[HSE06 hybrid DFT] GaPd₆ (R3̄, No. 148): unit cell volume (hexagonal axes) = 314.6 Å³, number of formula units Z = 3
[r2SCAN meta-GGA] Ga₄Au₂Na (Pnma, No. 62): unit cell volume = 534.0 Å³, number of atoms in the cell = 28
[r2SCAN meta-GGA] Co₄Mg₉Sc₁₁ (Cmmm, No. 65): unit cell volume = 997.9 Å³, number of atoms in the cell = 48
[r2SCAN meta-GGA] YNi2P2 (I4/mmm): unit cell volume = 139.2 Å³, number of formula units Z = 2
[PET-OMat-S (machine-learned potential)] Tl₂BeGeTe₄ (I4̄2m, No. 121): unit cell volume (16 atoms) = 495.0 Å³
[PET-OMAD-S (machine-learned potential)] SnCu₆Sb (Pmm2, No. 25): unit cell volume = 112.2 Å³, number of atoms in the cell = 8
[r2SCAN meta-GGA] CrMoMn2Rh12 (I4/mmm): unit cell volume (Z = 2) = 442.1 Å³
[r2SCAN meta-GGA] B2 TaRu (Pm-3m): unit cell volume (2 atoms) = 31.56 Å³, volume per atom = 15.78 Å³